Simulation summary

G0W0's levels and their symmetry (from r²SCAN, with HSE06's spin-orbit coupling) run on half-Heusler ZrCoBi, start: r²SCAN finished: margin of the class by G0W0 = 1.47 eV, inversion energy by G0W0 (negative if inverted) = 1.47 eV